[G0W0@r2SCAN] Na3LaO3 (space group Pm-3m): theoretical excess of the least direct gap over the band gap by G0W0, before the exciton = 0.00 eV